DFT results

DFT (LDA) gives CaAg2GeO4 in I-42m, No. 121 a unit-cell volume (Z = 2) of 233.9 Å³.
r²SCAN+rVV10 gives Ge4Te3Se in P2/c, No. 13 a volume of the conventional unit cell (16 atoms) of 413.9 Å³.
r²SCAN+rVV10 gives CaTe in P6_3/mmc, No. 194 a volume of the unit cell of 129.2 Å³ and a number of atoms in the cell of 4.
DFT-PBEsol predicts that RuPtPdCu in F-43m, No. 216 has a unit cell volume (16 atoms) of 224.1 Å³.
DFT-r2SCAN gives MnNb2N3 in P6_322, No. 182 a volume of the conventional unit cell (Z = 4) of 251.8 Å³.
SevenNet-0 (machine-learned potential) gives PdIn2 in R3m a cell volume V (hexagonal axes, Z = 3) of 190.2 Å³ and a volume per atom of 21.13 Å³.
TM gives TiTaAu in P4/nmm, No. 129 a conventional cell volume of 102.1 Å³ and a number of formula units Z of 2.
PBEsol+D3 gives Bi2S3 in R-3m a cell volume V (hexagonal axes) of 367.5 Å³, a number of formula units Z of 3 and a volume per atom of 24.50 Å³.
DFT-HSE06 predicts that OsGa2 in Fddd, No. 70 has a volume of the unit cell (Z = 8) of 339.6 Å³.
DFT-PBEsol predicts that SnSi2GeO8 in Pmmm, No. 47 has a conventional cell volume of 112.7 Å³ and a number of atoms in the cell of 12.
DFT-r2SCAN predicts that AgAu5 in C2/m, No. 12 has a volume of the unit cell (12 atoms) of 209.9 Å³.
r²SCAN+D4 gives simple cubic Sb a cell volume V of 28.96 Å³, a number of atoms in the cell of 1 and a volume per atom of 28.96 Å³.
DFT-HSE06 predicts that MoPd8 in I4/mmm, No. 139 has a volume of the unit cell of 266.2 Å³, a number of formula units Z of 2 and a volume per atom of 14.79 Å³.
r²SCAN+rVV10 predicts that AgNi2AlO4 in I-42m, No. 121 has a volume of the conventional unit cell of 183.9 Å³ and a number of formula units Z of 2.
DFT-r2SCAN predicts that La2Ni2In in P4/mbm, No. 127 has a unit cell volume of 225.5 Å³ and a number of atoms in the cell of 10.
r²SCAN+D3(BJ) predicts that yellow HgI2 in Cmc2_1, No. 36 has a unit cell volume of 483.4 Å³, a number of formula units Z of 4 and a volume per atom of 40.29 Å³.
DFT-r2SCAN predicts that Ge4Si in R3m, No. 160 has a volume of the unit cell (hexagonal axes) of 666.1 Å³ and a number of formula units Z of 6.
HISS gives NbV3Mo2Si2 in Pmm2, No. 25 a volume of the unit cell of 110.1 Å³ and a number of atoms in the cell of 8.
DFT (LDA) gives InAlSb2 in Pmn2_1, No. 31 a volume of the unit cell (8 atoms) of 246.9 Å³.
r²SCAN+rVV10 gives GdPtCu2Zn2 in Amm2, No. 38 a cell volume V of 191.8 Å³ and a number of atoms in the cell of 12.
MACE-MPA-0 (machine-learned potential) predicts that PtSeS in P21/c (remark: doubtful: it relaxed to a cell whose proportions differ from the given one's by over 8%) has a cell volume of 304.3 Å³ and a number of formula units Z of 4.
B3LYP gives GaAlN2 in P3m1, No. 156 a unit cell volume of 44.40 Å³, a number of formula units Z of 1 and a volume per atom of 11.10 Å³.
PET-OMAD-S (machine-learned potential) predicts that MgCd2BeSSe3 in Pm has a cell volume V of 189.3 Å³, a number of formula units Z of 1 and a volume per atom of 23.67 Å³.
r²SCANh gives RaTiO3 in R3m, No. 160 a conventional cell volume (hexagonal axes) of 206.8 Å³ and a number of atoms in the cell of 15.
DFT-r2SCAN predicts that NaMg2Cd2P3 in R-3m, No. 166 has a unit cell volume (hexagonal axes, Z = 3) of 530.6 Å³.
LAK predicts that GaN has a unit-cell volume of 47.04 Å³ and a number of formula units Z of 2.
DFT-r2SCAN gives PbPd(IO3)4 in P1, No. 1 a volume of the conventional unit cell of 292.1 Å³ and a number of formula units Z of 1.
DFT-r2SCAN gives Li2CdI4 in I-42m a unit-cell volume (14 atoms) of 525.1 Å³.
DFT-r2SCAN gives Y3O4F in Cmc21 a unit cell volume (32 atoms) of 538.6 Å³ and a volume per atom of 16.83 Å³.
DFT-PBEsol gives CsCdH3 in Pm-3m, No. 221 a volume of the unit cell (5 atoms) of 75.85 Å³ and a volume per atom of 15.17 Å³.
EAM (force field) gives Ti4Al3Ag in I4/mmm, No. 139 a unit-cell volume (16 atoms) of 282.0 Å³.
PET-MAD-S 1.6+D3(BJ) (machine-learned potential) predicts that wurtzite GaSb has a unit cell volume of 113.7 Å³, a number of atoms in the cell of 4 and a volume per atom of 28.42 Å³.